Calculated properties

Q: What does r²SCAN+rVV10 give for AuRbBrCl2 [C2/m, monoclinic]?
A: The electron density-of-states effective mass is 1.4 m0, the effective density of states in the conduction band at room temperature is 4e+19 cm⁻³, the energy difference between the first and second conduction bands is 3.23 eV, the effective hole mass is 0.52 m0, the valence band DOS mass is 1.2 m0 and the valence-band effective DOS at room temperature is 3.2e+19 cm⁻³.

Task: estimate the WC result for CuCoNiW [F-43m, cubic].
Answer: ⟨vF⟩ 2.177 10⁵ m/s and spin polarization P close to the Fermi level -12.82 %

Q: What does r2SCAN give for ZnBeS2 [Pna21] (remark: signs depend on the cell's orientation)?
A: The SHG coefficient d33 is -7.83 pm/V, the SHG coefficient d32 is 3.15 pm/V and the SHG coefficient d31 is 2.51 pm/V.

Q: What does r2SCAN give for InIrLa2 [Cmcm, orthorhombic]?
A: The principal EFG component Vzz at the La site is -6.78 ×10²¹ V/m², the La-site field-gradient asymmetry parameter is 0.87, the unsigned quadrupole coupling constant (QCC) of La is 33.7 MHz, the position of the highest-frequency peak in the lanthanum NQR spectrum is 6.65 MHz, the principal EFG component Vzz at the In site is -15.8 ×10²¹ V/m² and the In-site field-gradient asymmetry parameter is 0.25.

Q: What does LDA give for VAs4 [C2/c, monoclinic]?
A: The electronic density of states near the Fermi level (within about 0.2 eV) is 0.481 states/eV per atom.

Task: estimate the HSE06 result for a neutral vanadium-on-W antisite defect (next to 5 V and 9 W) in W5V3 [P4/mmm, tetragonal] (32-atom cell).
Answer: electronic density of states near the Fermi level (within about 0.4 eV) 0.573 states/eV per atom

Q: What does HSE06 give for OsPaCsO6 [Imma, orthorhombic]?
A: The largest magnitude of the magnetisation integrated over one Os-centred atomic sphere is 0.73 Bohr magnetons.

Task: estimate the rVV10 result for C4H8N2O2Se [P-1, triclinic] (+3% uniaxial strain along [010]) (remark: doubtful: two programs disagree under rVV10).
Answer: orientationally averaged effective hole mass (harmonic average) 2.739 m0

Q: What does HSE06 give for USrNa2Br8 [P2/m, monoclinic]?
A: The largest magnitude of the magnetisation integrated over one U-centred atomic sphere is 1.94 Bohr magnetons.

Q: What does M08-SO give for AuGaTe2 [P1] (-0.5% biaxial strain in the (001) plane)?
A: The calculated electronic band gap is 2.54 eV.

Q: What does r²SCAN + SOC give for Ni9Sc2Sr [R-3m, rhombohedral]?
A: The orbital moment of Sc for c-axis magnetisation is -0.002 Bohr magnetons and the Sc orbital magnetic moment (spin quantization axis along a) is -0.002 Bohr magnetons.

Task: estimate the r2SCAN result for a (10-11)-oriented Mg2B surface [P-3m1, trigonal] (terminated by Mg over Mg and B).
Answer: azimuthally averaged tensile surface stress 1.3 N/m

Q: What does r²SCAN+rVV10 with HSE06 band edges give for Ca2Ta2O7 (100) (Fd-3m) on a CdSe (11-20) (P6_3mc) substrate?
A: The VBO (Ca2Ta2O7 − CdSe) is -1.36 eV and the CBO (Ca2Ta2O7 − CdSe) is 0.89 eV.

Q: What does r2SCAN give for a (101)-oriented Hf3Si2 surface [P4/mbm, tetragonal] (9.6 Å film)?
A: The electronic density of states near the Fermi level (within about 0.2 eV) is 0.729 states/eV per atom.

Q: What does r2SCAN give for a (021)-oriented CuSiON surface [Cmce, orthorhombic]?
A: The surface energy is 1.61 J/m2.

Q: What does r2SCAN give for CsPO2N2H4 [P4_32_12, tetragonal]?
A: The √⟨u²⟩ per Cartesian component for Cs at 298 K is 0.147 Å, the √⟨u²⟩ per Cartesian component for P at 298 K is 0.121 Å, the √⟨u²⟩ per Cartesian component for O at 298 K is 0.150 Å, the √⟨u²⟩ per Cartesian component for N at 298 K is 0.148 Å and the √⟨u²⟩ per Cartesian component for H at 298 K is 0.193 Å.